SrMgPdGe2 [I-4m2] by SCAN+rVV10 → calculated VBM–CBM gap 0.0 eV
CaLa2Pt4Ga3 [P-4m2] by r2SCAN → calculated VBM–CBM gap 0.0 eV
BaMgP2 [Cm] by HSE06 → calculated VBM–CBM gap 0.0 eV
CuHf31N32 [Pm-3m], spin polarization neglected by r2SCAN → calculated VBM–CBM gap 0.0 eV